First-principles data

tetragonal Zn2Nb4Zr3 in I4/mmm, no. 139 by DFT-r2SCAN -> theoretical energy gap 0.00 eV
CdGaBiTe2Se2 in C2 by DFT-PBEsol -> D_calc 6.982 g cm⁻³, average distance from each atom to its closest neighbor 2.651 Å, a-axis lattice constant 8.456 Å, c 6.652 Å, β (conventional cell) 127.9 degrees, average distance from Bi to its 2 nearest neighbors 2.765 Å
monoclinic PuSc2AgO8 in C2/m, no. 12 by r²SCAN shifted to the HSE06 gap -> theoretical E_onset − Eg 0.66 eV, photon energy at which the direct absorption coefficient reaches 10 μm⁻¹ 3.05 eV, direct absorption coefficient at 589 nm 0.00 per μm, limiting efficiency of a 0.5-micrometre-thick solar cell based on the direct absorption spectrum 8.6 %
La4PtCu2Pd in Pmm2 by OFR2 -> mean density of states in a window of roughly ±0.2 eV centred on EF 0.952 states/eV per atom
trigonal AlAcTeO6 in P-31c, no. 163 by r²SCAN + SOC -> energy separation of the spin-split valence bands 0.00 meV, VB spin-splitting coefficient α 0.00 eV Å, SOC-induced conduction-band spin splitting 0.00 meV, spin-splitting coefficient α for conduction electrons 0.00 eV Å
Y3RhTe in P21/m by r²SCAN+rVV10 -> ρλ product along the least favorable axis 43.9 ×10⁻¹⁶ Ω m²
cubic Rh7Ti in Fm-3m, no. 225, neutral point defect V_Ti, supercell size: 32 atoms, chemical potential limit: Ti-rich by DFT-r2SCAN (remark: doubtful) -> formation enthalpy 3.70 eV
AuSc3O6 in P-1 by DFT-r2SCAN -> vibrational free energy at 50 K 67 meV per atom, vibrational free energy at 100 K 66 meV per atom, vibrational free energy at 200 K 58 meV per atom, vibrational free energy at 298 K 44 meV per atom, vibrational free energy at 600 K -38 meV per atom, vibrational free energy at 1000 K -202 meV per atom
skutterudite iridium triarsenide, (310) surface, top layer As, then 2 Ir, from the bulk band edges by DFT-HSE06 -> E_vac − E_VBM 4.52 eV
tetragonal Ga2MgGeN4 in I-4, no. 82 by DFT-PBEsol -> lowest zone-center optical phonon frequency (negative if imaginary) 199.7 cm-1, average electronic part of the relative permittivity 5.641, static refractive index n(0) averaged over directions 2.375
trigonal Cd2LiRb3H8 in P-3m1, no. 164 by DFT-r2SCAN -> energy above the ground-state hull 27 meV per atom, E_coh 1.98 eV/atom, D_calc 3.33 g cm⁻³
trigonal ordered Mg0.5Zn0.5O in P3m1, no. 156 by DFT-r2SCAN (remark: signs depend on the cell's orientation) -> nonlinear optical coefficient d33 -2.65 pm/V, nonlinear optical coefficient d22 -1.96 pm/V, nonlinear optical coefficient d31 1.48 pm/V